Computed values

With r2SCAN meta-GGA, we obtain for Sr4YZn5 (space group P4/mmm) a second-order elastic constant C11 of 55.2 GPa, a second-order elastic constant C12 of 22.4 GPa, a second-order elastic constant C13 of 21.8 GPa, a second-order elastic constant C33 of 54.6 GPa, a second-order elastic constant C44 of 23.9 GPa and a second-order elastic constant C66 of 27.6 GPa.
Calculations on C₇₅B₂₀Si₅ glass (density 2.945 g/cm³) with r²SCAN+rVV10 (remark: a learned potential made the glass; this method failed its lab check; its conductivities tend to be low) yield a κ at room temperature in the Allen-Feldman model of 1.82 W/mK and a thermal diffusivity α at room temperature of 0.811 mm²/s.
Calculations on monoclinic Rb₃Ho₂YS₆ (space group C2/m) with r²SCAN+rVV10 (remark: 4f levels left out) yield an energy above the convex hull of 0.0 meV/atom and a density of 4.50 g/cm³.
Calculations on a Hf₃Al₃C₅(0001)/TeO₂(101) stack with r²SCAN+rVV10 (remark: this method failed a lab check: work of separation) yield a work of separation of 2.72 J m⁻².
With r2SCAN meta-GGA, we obtain for orthorhombic HfFeP (space group Pnma) a DOS(EF) of 0.39 per eV per atom.
Calculations on the complex formed by carbon replacing nitrogen and a nitrogen monovacancy in sinoite (disilicon dinitride oxide) with PBE0 (remark: C_N–v_N(+1) can rearrange into a lower defect; C_N–v_N(0) can rearrange into a lower defect; C_N–v_N can rearrange into a lower defect) yield a trap level Et − Ev (+/0) of 1.95 eV.
With HSE06 hybrid DFT, we obtain for cubic Cr₂AgS₄ (space group Fd-3m) (spins parallel) a calculated band gap of 0.00 eV.
With r2SCAN meta-GGA, we obtain for orthorhombic Hf₄TiRh₃ (space group Pmmm) a ΔHf of -0.67 eV atom⁻¹.